Task: estimate the PBE+U result for K₂MgCrF₇ (Imma).
Answer: unit cell volume 649.4 Å³ and number of formula units Z 4